DFT results

At the HSE06 level, Cl on O's site next to N on O's site in monoclinic ZrO2 in P21/c (remark: Cl_O–N_O(+6) may not be converged; Cl_O–N_O(+5) may not be converged) shows an ε(5+/6+) − Ev of 0.84 eV and an Ec − ε(5+/6+) of 4.37 eV.
According to r2SCAN+U, Sr4CoSbO8 in Cmmm (at 300 K) has a third-order force as a percentage of the second-order force for classical thermal displacements of 15, a four-phonon share of heat-carrying phonon scattering in per cent of 26 and a coherence contribution to lattice thermal conductivity in percent of 26.